DFT results

[r²SCAN+rVV10] C15H19NO2S (P-1): main component V_zz of the EFG tensor at N = -10.9 ×10²¹ V/m², EFG asymmetry parameter η at the N site = 0.03, absolute value of the nuclear quadrupole coupling constant of nitrogen = 5.36 MHz, highest NQR transition frequency for N = 4.06 MHz, main component V_zz of the EFG tensor at S = 2.11 ×10²¹ V/m², EFG asymmetry parameter η at the S site = 0.50
[r²SCAN] LaScGe3 (P6_3/mmc): d(log moment)/d(log volume) = -0.23, bulk modulus −V(∂P/∂V) = 79.1 GPa
[r²SCAN] LaCu2InGe (P4/nmm): density of states at the Fermi energy = 0.38 per eV per atom
[r²SCAN] La2Rh4Ga3Al (P-4m2), neutral Al_Rh defect (site 1 of 3), calculated in a cell of 30 atoms: density of electronic states g(E) within roughly 0.4 eV on either side of the Fermi level = 0.589 states/eV per atom